{"compound": "CaSc2O4", "space_group": "Pnma", "method": "r2SCAN", "total spin moment [μB/formula unit]": 0.00}
{"compound": "2H-tantalum disulfide", "space_group": "P6_3/mmc", "method": "optB86b-vdW", "total spin moment [μB/formula unit]": 0.00}
{"compound": "trigonal CHf4NSn2", "space_group": "P-3m1", "method": "PBEsol", "total spin moment [μB/formula unit]": 0.00}
{"compound": "ZnGa2P4H4", "space_group": "I-4", "method": "HSE06", "total spin moment [μB/formula unit]": 0.00}
{"compound": "NaHg", "space_group": "I213", "method": "r2SCAN", "total spin moment [μB/formula unit]": 0.00}
{"compound": "tetragonal AgCdCuS4Si", "space_group": "I-4", "method": "r2SCAN", "total spin moment [μB/formula unit]": 0.00}
{"compound": "Fe2Al3", "space_group": "P-3m1", "method": "HSE06", "total spin moment [μB/formula unit]": 0.00}
{"compound": "CrIr5", "space_group": "Cmmm", "method": "WC", "total spin moment [μB/formula unit]": 0.87}
{"compound": "rhombohedral NiInO3 (nickel indium oxide)", "space_group": "R3", "method": "HSE06", "remark": "the magnetic order is undecided", "total spin moment [μB/formula unit]": 1.0}
{"compound": "AgCr2S4", "space_group": "Fd-3m", "method": "r2SCAN", "total spin moment [μB/formula unit]": 5.12}
{"compound": "tetragonal CaCd2ZnSe4 (calcium cadmium zinc selenide)", "space_group": "I-42m", "method": "r2SCAN+rVV10", "total spin moment [μB/formula unit]": 0.00}
{"compound": "orthorhombic Ac2Ir3Sn5 intermetallic", "space_group": "Ibam", "method": "r2SCAN", "total spin moment [μB/formula unit]": 0.00}
{"compound": "orthorhombic FeCo5Ni12 intermetallic", "space_group": "Cmmm", "method": "r2SCAN", "total spin moment [μB/formula unit]": 20.28}
{"compound": "cubic lithium zinc nitride (LiZnN)", "space_group": "F-43m", "method": "r2SCAN", "total spin moment [μB/formula unit]": 0.00}
{"compound": "Fe5In", "space_group": "P-3m1", "method": "LDA", "remark": "another spin order may be lower", "total spin moment [μB/formula unit]": 10.95}
{"compound": "tetragonal NbVO4 (niobium vanadium oxide)", "space_group": "P-42_1m", "method": "r2SCAN+rVV10", "total spin moment [μB/formula unit]": 0.00}